Ni3Al2Si in Cmmm by r²SCAN => N(EF) 0.35 per eV per atom
Y3Cu3Sb4 in I-43d by GGA-PBEsol => shear modulus G 59 GPa, Young's modulus 144 GPa
In2ZrSe3 in P21/m by r²SCAN => calculated density 5.41 g/cm^3, cohesive energy 3.99 eV per atom
gamma-Na2B4O7, B/Na site exchange, charge: 0 by r²SCAN (remark: ends as another defect, in which an exchanged atom lies far from the site that it was given) => formation energy of a pair of neighbouring anti-site defects 3.15 eV
Zr2ON2 in P1, O vacancy defect, site 1a at 0.52 0.06 0.84, in the growth that favours it most by r2SCAN with HSE06 band edges (remark: further charges may be stable) => E_f(q = +2, EF = E_VBM) -1.25 eV, E_f(q = +1, EF = E_VBM) 0.29 eV, E_f(q = 0, EF = E_VBM) 2.37 eV
orthorhombic Mn2B in Fddd by r²SCAN (remark: In frozen waves, with the same functional and other k-points, the mode nearest to the one at 73 cm⁻¹ lies at 84, so that frequency is doubtful) => percentage change in lattice constant a for a volume change of 1% 0.30, percent change in lattice parameter b per 1% change in volume 0.34, percent expansion of the c axis for 1% volume expansion 0.36
Mg2PSe in R3m by r²SCAN => bulk elastic modulus 68 GPa
KNa3Cd4F12 in Im-3 by r²SCAN => ΔE(VB1–VB2) 0.00 eV
RbNTeO3F4 in P-1, (010) surface, ending in F over F and O by r²SCAN => γ_surf 0.11 J/m^2
Ca2MgPd3Ga4 in P-4m2 by r²SCAN => unscreened plasma frequency 5.36 eV, r.m.s. Fermi speed 6.58 ×10⁵ m/s, interconnect figure of merit ρλ 11.6 ×10⁻¹⁶ Ω m², min. plasma freq. 3.54 eV, maximum plasma energy ħω_p 6.07 eV, resistivity–mean free path product along the best axis 9.08 ×10⁻¹⁶ Ω m²
K3BiNi2O6 in C2/m by r2SCAN+U => me* (DOS) 0.59 m0, electron effective density of states (Nc) at 300 K 1.1e+19 cm^-3, energy of the next same-spin conduction band above the lowest conduction band 0.65 eV, effective hole mass 9.1 m0, mh* (DOS) 9.9 m0, NV (300 K) 7.8e+20 cm^-3
SnP2S6 in R3 by a photovoltaic cell's simulation (drift-diffusion, with HSE06's gap and AMSET on r2SCAN's bands) => η_cell under solar irradiation 8.21 %, J–V curve fill factor under solar irradiation 84 %, short-circuit current per unit incident power under solar illumination 71 mA/W, open-circuit voltage (VOC) in sunlight 1.37 V